| compound | symmetry | system | functional | remark | result |
|---|---|---|---|---|---|
| Sr$_4$Al$_6$CrO$_{16}$ (strontium aluminum chromium oxide) | I$\bar{4}$m2 | valence-band holes | HSE06 + spin-orbit coupling | - | highest power factor over relaxation time (300 K) 5.1 ×10¹⁰ W/(m K² s); highest power factor over relaxation time (600 K) 11 ×10¹⁰ W/(m K² s); highest power factor over relaxation time (900 K) 13 ×10¹⁰ W/(m K² s) |
| chalcopyrite ZnSiP2 | I-42d | As on Si's site | r2SCAN with HSE06 band edges | - | transition level above valence band (+1/0) 1.45 eV; transition level below conduction band (+1/0) 0.54 eV; transition level above valence band (0/-1) 1.88 eV; transition level below conduction band (0/-1) 0.11 eV |
| intermetallic HfPtAl | P$\bar{6}$2c | - | DFT (r2SCAN) | - | volume 17.4 Å³ per atom |
| Y$_5$Co$_2$Te$_2$ (yttrium cobalt telluride) | Cmcm | - | r2SCAN+rVV10 | - | mean Bader charge (Y) 1.32 e; mean Bader charge (Co) -1.69 e; mean Bader charge (Te) -1.61 e |
| dilithium chromate | R$\bar{3}$ | electrons as charge carriers | r2SCAN + spin-orbit coupling | The electrons are so heavy that they may hop rather than move in bands, which the calculation assumes | highest power factor over relaxation time (300 K) 3.3 ×10¹⁰ W/(m K² s); highest power factor over relaxation time (600 K) 3.1 ×10¹⁰ W/(m K² s); highest power factor over relaxation time (900 K) 2.7 ×10¹⁰ W/(m K² s) |
| CsPbVI6 | P1 | - | r2SCAN+U+rVV10 | - | site moments (V) 2.00 μB |
| Ta$_2$CoP (tantalum cobalt phosphide) | P2$_1$/m | - | DFT (r2SCAN) | - | site moments (Co) 0.40 μB |
| Mg4ZnSe5 | R3m | (01-120) surface, ending in Mg4ZnSe5 over Mg4ZnSe5, from the bulk band edges | r2SCAN+rVV10 | - | surface electron affinity 3.72 eV |
| CsHgPuTe$_3$ (cesium mercury plutonium telluride) | P2$_1$/m | - | r2SCAN+rVV10 | - | energy above hull 1 meV/atom; cohesive energy 3.16 eV/atom; density 6.82 g/cm³ |
| Ag$_2$HgSiSe$_4$ | I$\bar{4}$2m | - | hybrid DFT (HSE06) | - | calculated band gap 0.93 eV |
| magnesium monosulfide | R3m | - | DFT (r2SCAN) | signs depend on the cell's orientation | ions' part of the Pockels coefficient (r33) 1.20 pm/V; ions' part of the Pockels coefficient (r13) -0.47 pm/V; ions' part of the Pockels coefficient (r51) -0.41 pm/V; ions' part of the Pockels coefficient (r22) 0.20 pm/V |
| AlErO8P2 | I-4m2 | - | SevenNet-0 (machine-learned potential) | - | lowest optical phonon at the zone centre (negative if imaginary) -83.58 cm⁻¹ |
| La$_5$Mo$_4$O$_{16}$ (lanthanum molybdenum oxide) | P1 | - | r2SCAN+U shifted to the HSE06 gap | - | refractive index at long wavelengths 2.38; electronic permittivity 5.67; refractive index at 589 nm 2.55; birefringence at long wavelengths 0.159; birefringence at 589 nm 0.260; onset of direct absorption at 1 per μm 1.94 eV |
| intermetallic Nb$_2$V$_2$PdIn | Cmm2 | 2:2 superlattice | DFT (r2SCAN) | - | formation energy -0.15 eV per atom |
| CsLiRe$_2$O$_8$ (cesium lithium rhenium oxide) | P$\bar{3}$m1 | - | DFT (r2SCAN) | - | energy above hull 12 meV/atom; cohesive energy 5.35 eV/atom; density 4.63 g/cm³; formation energy with spin-orbit coupling -2.003 eV/atom |
| Y2AlN3 | Immm | +1.6% biaxial strain in the (010) plane | optB86b-vdW | - | volume 13.0 Å³ per atom |
| MnAsSe4 | C2/m | - | r2SCAN+rVV10 | - | shear modulus 20.7 GPa; Young's modulus 52.5 GPa; Poisson ratio 0.27; density 5.55 g/cm³; hydrostatic bulk modulus 30.6 GPa; universal anisotropy index 4.6 |
| non-crystalline AlSiZrO$_x$ (Al:Si:Zr = 62:28:10) | - | - | r2SCAN+rVV10 | a learned potential made the glass | density 3.16 g/cm³ |
| tritin tetraoxide | P4$_2$/mbc | C$_{O}$, 8h site at (0.1, 0.62, 0), under the most favorable growth conditions for the defect | r2SCAN with HSE06 band edges | further charges may be stable | formation energy with Fermi level at valence band top (charge 0) 3.78 eV; formation energy with Fermi level at valence band top (charge -1) 4.47 eV; formation energy with Fermi level at valence band top (charge -2) 5.88 eV |
| Tl$_2$PbZrS$_4$ (thallium lead zirconium sulfide) | C2/c | - | r2SCAN + spin-orbit coupling | The undoped crystal's own electrons and holes change the coefficient by 10 μV/K or more up to 10¹⁸ per cm³ at 900 K, and the second set's often at heavier doping and lower temperature too. Those values hang on the gap, and on giving electrons and holes the same relaxation time. r2SCAN usually makes a gap too narrow. HSE06 gives these bands a gap of 1.19 eV | undoped Seebeck coefficient with scattering by density of states (600 K) -83 μV/K; undoped Seebeck coefficient with scattering by density of states (900 K) -60 μV/K |
| Ti$_2$CoNiIr$_2$Al$_2$ | P$\bar{4}$m2 | - | DFT (r2SCAN) | - | largest spin moment within a sphere 1.50 μB |
| Ba$_3$Ga$_3$Si$_2$ (barium gallium silicide) | Cmcm | - | DFT (r2SCAN) | - | states at the Fermi level per eV per atom of its element (Ba 5d) 0.38; states at the Fermi level per eV per atom of its element (Ga 4s) 0.024; states at the Fermi level per eV per atom of its element (Ga 4p) 0.25; states at the Fermi level per eV per atom of its element (Si 3p) 0.12 |
| Tl$_2$BiOF$_5$ | I4mm | - | PBE0 | - | lowest optical phonon at the zone centre (negative if imaginary) -44.25 cm⁻¹ |
| intermetallic Fe$_2$Co$_7$Ni$_3$ | Cm | - | HSE12s | - | net magnetic moment 1.93 μB per atom |